First-principles data

Within r²SCAN, Heusler Ni₂HfAl is found to have a cell volume (Z = 4) of 220.6 Å³.

Ac2O3 (Pnma) was studied in r2SCAN+rVV10, where its conventional cell volume equals 351.6 Å³, its number of formula units Z equals 4 and its volume per atom equals 17.58 Å³.

Cu₂In₂SiS₆ (Cc) was studied in r2SCAN+rVV10, where its cell volume (44 atoms) equals 895.0 Å³.

Within GGA-PBE, TiSiC₂ (P3m1) is found to have a unit-cell volume (8 atoms) of 94.58 Å³.

Within r²SCAN, Hf₂CrSi₆ (C222) is found to have a unit cell volume (Z = 2) of 262.8 Å³ and a volume per atom of 14.60 Å³.

Within HSE, Ge8SiC (Imm2) is found to have a unit cell volume (Z = 2) of 402.8 Å³ and a volume per atom of 20.14 Å³.

Within r²SCAN, YSe₂ (C2/m) is found to have a volume of the conventional unit cell of 319.2 Å³ and a number of formula units Z of 4.

Within GGA-PBEsol, AgBiO₃ (C2/m) is found to have a unit cell volume (Z = 4) of 301.8 Å³ and a volume per atom of 15.09 Å³.

TaMo₃Se₇Te (P3m1) was studied in optB88-vdW, where its unit cell volume (12 atoms) equals 268.9 Å³.

Within r2SCAN+rVV10, KYP₂O₇ (P2₁/c) is found to have a volume of the unit cell of 669.2 Å³ and a number of atoms in the cell of 44.

Within r²SCAN, V₅Cr₆Mn (Cmmm) is found to have a conventional cell volume of 308.4 Å³ and a number of formula units Z of 2.

Ca₂RuSbO₇ (Imma) was studied in r²SCAN, where its volume of the unit cell (44 atoms) equals 545.6 Å³ and its volume per atom equals 12.40 Å³.